With r2SCAN, we obtain for the (110) surface of Ba2DyNbO6 (Fm-3m) (ending in 2 O over Ba2DyNbO2, from the bulk band edges) (remark: 4f levels left out) a surface electron affinity of 2.4 eV.